First-principles data

[PET-OMAD-S (machine-learned potential)] MgZn₂Te₃ (space group Imm2): unit cell volume = 356.5 Å³, number of atoms in the cell = 12, volume per atom = 29.71 Å³
[r2SCAN+rVV10] NH4OCN (space group P4/nmm): volume of the conventional unit cell (16 atoms) = 137.4 Å³
[r2SCAN+U] La3YCr4O16 (space group P1): cell volume V = 320.6 Å³, number of atoms in the cell = 24, volume per atom = 13.36 Å³
[r²SCAN] Ta₃NbAu₂ (space group Fmm2): unit cell volume = 437.3 Å³, number of atoms in the cell = 24